Simulation summary

| Crystal | Space group | Case | Functional | Remark | Direction-averaged hole mass m_h (harmonic mean) [m_e] |
|---|---|---|---|---|---|
| CO2 | P42/mnm | at 3 GPa | HSE06+D3 | doubtful: two programs disagree under rVV10 | 2.334 |